First-principles data

When Ba4AuZn in P4/mmm is calculated with r²SCAN+rVV10, the distance to the convex hull is 2 meV/atom, the cohesive energy Ec is 2.73 eV per atom, the D(EF) is 0.93 per eV per atom, the unrenormalized Sommerfeld coefficient γ0 is 13.20 mJ/(mol K²), the volumetric mass density is 5.39 g cm⁻³ and the ΔEf with SOC is -0.331 eV per atom. We ran PBEsol+DMFT on a (100)-oriented monoclinic TiWO3 surface in C2/m (5.2 Å film) and found that its γel is 4.830 mJ/(mol K²). We ran DFT (r2SCAN) on monoclinic ZrIrZn11 in C2/m and found that its distance to the convex hull is 58 meV/atom, its cohesive energy Ec is 2.44 eV per atom, its D(EF) is 0.29 per eV per atom, its unrenormalized Sommerfeld coefficient γ0 is 8.8 mJ/(mol K²), its volumetric mass density is 8.71 g cm⁻³ and its ΔEf with SOC is -0.203 eV per atom. We ran DFT (r2SCAN) on orthorhombic Y11Pd4Zn9 in Cmmm and found that its distance to the convex hull is 36 meV/atom, its cohesive energy Ec is 3.67 eV per atom, its D(EF) is 0.70 per eV per atom, its unrenormalized Sommerfeld coefficient γ0 is 39.6 mJ/(mol K²) and its volumetric mass density is 6.29 g cm⁻³. We ran r²SCAN+rVV10 on monoclinic Rb2MnNp2Te6 in C2/m and found that its distance to the convex hull is 117 meV/atom, its cohesive energy Ec is 3.78 eV per atom, its D(EF) is 0.61 per eV per atom, its unrenormalized Sommerfeld coefficient γ0 is 15.7 mJ/(mol K²), its volumetric mass density is 5.76 g cm⁻³ and its ΔEf with SOC is -1.045 eV per atom. When cubic VRh3 in Pm-3m is calculated with PBEsol+DMFT, the γel is 6.524 mJ/(mol K²). When tetragonal SrCoGa6 in P4/mmm is calculated with DFT (r2SCAN), the distance to the convex hull is 60 meV/atom, the cohesive energy Ec is 3.26 eV per atom, the D(EF) is 0.39 per eV per atom, the unrenormalized Sommerfeld coefficient γ0 is 7.28 mJ/(mol K²) and the volumetric mass density is 6.44 g cm⁻³. When tetragonal Sc3MnCu2 in P4/mmm is calculated with DFT (r2SCAN), the distance to the convex hull is 35 meV/atom, the cohesive energy Ec is 4.04 eV per atom, the D(EF) is 0.59 per eV per atom, the unrenormalized Sommerfeld coefficient γ0 is 8.40 mJ/(mol K²) and the volumetric mass density is 4.93 g cm⁻³. We ran DFT (r2SCAN) on orthorhombic ZrAgZn14 in Amm2 and found that its distance to the convex hull is 93 meV/atom, its cohesive energy Ec is 1.86 eV per atom, its D(EF) is 0.23 per eV per atom, its unrenormalized Sommerfeld coefficient γ0 is 8.8 mJ/(mol K²) and its volumetric mass density is 7.57 g cm⁻³. We ran PBEsol+DMFT on hexagonal Ta2CoAl3 in P63/mmc and found that its γel is 16.116 mJ/(mol K²). When monoclinic V3Ni2Pd2As4 in Pm is calculated with DFT (r2SCAN), the distance to the convex hull is 46 meV/atom, the cohesive energy Ec is 4.36 eV per atom, the D(EF) is 0.49 per eV per atom, the unrenormalized Sommerfeld coefficient γ0 is 12.6 mJ/(mol K²) and the volumetric mass density is 7.77 g cm⁻³. We ran PBEsol+DMFT on a slab cut parallel to the (0001) plane of CoNi2 (about 12 Å thick ({111} on the underlying cubic axes), with Pt for the outermost Ni) and found that its γel is 51.90 mJ/(mol K²). We ran DFT (r2SCAN) on La2Ag2O2SeS in P4mm and found that its constant-volume heat capacity at 50 K is 69.6 J/(mol K), its constant-volume heat capacity at 100 K is 124.0 J/(mol K), its constant-volume heat capacity at 200 K is 167.2 J/(mol K), its constant-volume heat capacity at 298 K is 183.2 J/(mol K), its constant-volume heat capacity at 600 K is 195.2 J/(mol K) and its constant-volume heat capacity at 1000 K is 197.6 J/(mol K). We ran PET-OMAD-S (machine-learned potential) on monoclinic Cu3ScAl2O6 in C2/m and found that its average linear thermal expansion coefficient at 300 K is 6.008 ppm/°C, its Gruneisen gamma at 300 K is 0.991, its Cp at 300 K is 223.3 J/(mol K) and its 298.15 K entropy is 221.8 J/(mol K). We ran DFT (r2SCAN) on tetragonal Ta5W3 in P4/mmm and found that its distance to the convex hull is 2 meV/atom, its cohesive energy Ec is 8.04 eV per atom, its D(EF) is 0.86 per eV per atom, its unrenormalized Sommerfeld coefficient γ0 is 16.24 mJ/(mol K²), its volumetric mass density is 17.67 g cm⁻³ and its ΔEf with SOC is -0.081 eV per atom. We ran DFT (r2SCAN) on tetragonal VRh6Sb in P4/mmm and found that its distance to the convex hull is 0.0 meV/atom, its cohesive energy Ec is 5.34 eV per atom, its D(EF) is 0.55 per eV per atom, its unrenormalized Sommerfeld coefficient γ0 is 10.40 mJ/(mol K²), its volumetric mass density is 11.49 g cm⁻³ and its ΔEf with SOC is -0.352 eV per atom.